HSE06 predicts that Pd2B [Pnnm, orthorhombic] has a unit cell volume (Z = 2) of 75.33 Å³.
PBEsol predicts that fcc aluminum has a unit cell volume of 64.55 Å³ and a number of atoms in the cell of 4.